{"compound": "V4NF5", "space_group": "I41/amd, tetragonal", "method": "r2SCAN+U", "formation energy from the elements [eV atom⁻¹]": -2.22}
{"compound": "Fe3SiO5", "space_group": "C2/m, monoclinic", "method": "r2SCAN+U", "formation energy from the elements [eV atom⁻¹]": -1.95}
{"compound": "magnesium diiodide", "space_group": "I-42d, tetragonal", "method": "r2SCAN+rVV10", "formation energy from the elements [eV atom⁻¹]": -1.15, "experimental value": "MgI2 (P-3m1): formation enthalpy -86.8 kcal/mol (298 K)"}
{"compound": "Au2Nb5Si", "space_group": "I4/mcm, tetragonal", "method": "PBE", "formation energy from the elements [eV atom⁻¹]": -0.29}
{"compound": "tetragonal bismuth(III) oxyiodide", "space_group": "P4/nmm, tetragonal", "method": "r2SCAN+D3", "formation energy from the elements [eV atom⁻¹]": -1.08}
{"compound": "WTiC2", "space_group": "P63/mmc, hexagonal", "method": "PBEsol", "formation energy from the elements [eV atom⁻¹]": -0.60}
{"compound": "ThSbTe2", "space_group": "Cmcm, orthorhombic", "method": "PBEsol", "formation energy from the elements [eV atom⁻¹]": -0.85}
{"compound": "MoVO3", "space_group": "R3c, rhombohedral", "method": "r2SCAN+U+rVV10", "formation energy from the elements [eV atom⁻¹]": -2.22}
{"compound": "cristobalite-like germanium(IV) selenide", "space_group": "I-42d, tetragonal", "method": "HSEsol", "formation energy from the elements [eV atom⁻¹]": -0.30, "experimental value": "GeSe2 (phase not stated): formation enthalpy -90 kJ/mol (298 K)"}
{"compound": "Zn2Li2KSi2", "space_group": "R-3m, rhombohedral", "method": "r²SCAN", "formation energy from the elements [eV atom⁻¹]": -0.18}
{"compound": "Mg2Na3Rb2Sb6", "space_group": "P4mm, tetragonal", "method": "r²SCAN", "formation energy from the elements [eV atom⁻¹]": -0.48}
{"compound": "ordered InSb0.25As0.75", "space_group": "P-43m, cubic", "method": "PBEsol", "formation energy from the elements [eV atom⁻¹]": -0.15}
{"compound": "ordered In0.5Ga0.5As", "space_group": "Amm2, orthorhombic", "method": "revTPSS", "remark": "doubtful: it includes the strain energy of another functional's geometry", "formation energy from the elements [eV atom⁻¹]": -0.22}
{"compound": "PtLaSb", "space_group": "P63mc, hexagonal", "method": "r²SCAN", "formation energy from the elements [eV atom⁻¹]": -1.34}
{"compound": "VUN3", "space_group": "Pnma, orthorhombic", "method": "PBE", "formation energy from the elements [eV atom⁻¹]": -1.12}
{"compound": "EuGa2O7B2", "space_group": "C2, monoclinic", "method": "r²SCAN", "formation energy from the elements [eV atom⁻¹]": -2.50}
{"compound": "Ra2CuHg", "space_group": "Amm2", "method": "r²SCAN", "formation energy from the elements [eV atom⁻¹]": -0.17}
{"compound": "TaTiNdO6", "space_group": "Pna21, orthorhombic", "method": "r²SCAN", "formation energy from the elements [eV atom⁻¹]": -3.46}
{"compound": "CsNbTe3", "space_group": "P63mc", "method": "r²SCAN", "formation energy from the elements [eV atom⁻¹]": -0.77}
{"compound": "RbO3I", "space_group": "R3m, rhombohedral", "method": "revPBE+D3(BJ)", "formation energy from the elements [eV atom⁻¹]": -0.92}
{"compound": "ScZnCsSe3", "space_group": "Cmcm, orthorhombic", "method": "r²SCAN", "formation energy from the elements [eV atom⁻¹]": -1.55}
{"compound": "CsYSe2O6", "space_group": "P63mc, hexagonal", "method": "PBE", "formation energy from the elements [eV atom⁻¹]": -1.77}
{"compound": "Ga2InAsP2", "space_group": "C2, monoclinic", "method": "r2SCAN+rVV10", "formation energy from the elements [eV atom⁻¹]": -0.42}
{"compound": "CsYb2I4Cl", "space_group": "I4/mcm", "method": "r2SCAN+rVV10", "formation energy from the elements [eV atom⁻¹]": -1.88}
{"compound": "anatase titanium(IV) oxide", "space_group": "I41/amd, tetragonal", "method": "TPSS", "remark": "doubtful: it includes the strain energy of another functional's geometry", "formation energy from the elements [eV atom⁻¹]": -3.09, "experimental value": "formation enthalpy -939.7 kJ/mol (anatase, 298 K)"}
{"compound": "ScFeO2", "space_group": "R-3m, rhombohedral", "method": "r2SCAN+U", "formation energy from the elements [eV atom⁻¹]": -2.62}
{"compound": "SnPtNb", "space_group": "F-43m, cubic", "method": "r²SCAN", "formation energy from the elements [eV atom⁻¹]": -0.42}
{"compound": "Ba3Si2B6O16", "space_group": "P-1, triclinic", "method": "r²SCAN", "formation energy from the elements [eV atom⁻¹]": -2.92}
{"compound": "CuNaSe", "space_group": "P4/nmm, tetragonal", "method": "r2SCANh", "formation energy from the elements [eV atom⁻¹]": -0.78}
{"compound": "B19 PtTi", "method": "r2SCAN+rVV10", "formation energy from the elements [eV atom⁻¹]": -0.99}
{"compound": "Zn2NCl", "space_group": "Pna21", "method": "r2SCAN+rVV10", "formation energy from the elements [eV atom⁻¹]": -0.68}
{"compound": "zinc platinocyanide", "space_group": "P-42m, tetragonal", "method": "r²SCAN", "formation energy from the elements [eV atom⁻¹]": 0.14}